Calculated properties

Compound, Symmetry, Theory, n(E ⊥ c) at 589 nm, Index of refraction for c-polarized light (589 nm)
Tl₂Al₂Sb₂O₇, "P3̄m1, No. 164", r2SCAN shifted to the HSE06 gap, 2.05, 2.00